crystal	space group	case	method	result
SrYCuTeS2	Cmcm	-	HSE06+SOC	intrinsic S at T = 900 K (DOS scattering model) -59 uV/K
rhombohedral Sn<sub>4</sub>Ti<sub>6</sub>Hf	R-3m, No. 166	(0001) slab, top layer Sn, then 3 Ti	DFT (r2SCAN)	isotropic surface stress f (tensile positive) 3.0 N/m